Simulation summary

## C3TaTiW (C2/c)
DFT (PBEsol) results
unit cell volume (Z = 4): 248.4 Å³

## Al2BaHfO6 (P4/mmm)
SevenNet-0 (machine-learned potential) results
unit cell volume: 107.7 Å³
number of formula units Z: 1

## LiZr4In (Cmmm)
HSE12s+SOC results
unit cell volume: 268.5 Å³
number of formula units Z: 2

## Al2LaO6Y (P4/mmm)
DFT (r2SCAN) results
unit cell volume: 104.2 Å³
number of atoms in the cell: 10

## Ga2Y (P6/mmm)
DFT (PBEsol) results
unit cell volume: 60.66 Å³
number of atoms in the cell: 3

## CuNiO4Rh (Imma)
r²SCAN+U results
unit cell volume (28 atoms): 292.9 Å³

## B2 AlNi
DFT (r2SCAN) results
unit cell volume: 23.42 Å³
number of atoms in the cell: 2

## AsO8PY2 (I-4m2)
DFT (r2SCAN) results
unit cell volume: 301.6 Å³
number of atoms in the cell: 24

## La2MgO6Ti (R-3)
DFT (PBE) results
unit cell volume (hexagonal axes, Z = 3): 372.3 Å³

## AuCs3Sn4 (Imm2)
DFT (r2SCAN) results
unit cell volume: 714.4 Å³
number of formula units Z: 2

## Al3Er2N5 (Cmc2_1)
DFT (r2SCAN) results
unit cell volume (Z = 4): 488.4 Å³

## In3N4Y (Pm-3m)
DFT (PBEsol) results
unit cell volume: 104.7 Å³
number of formula units Z: 1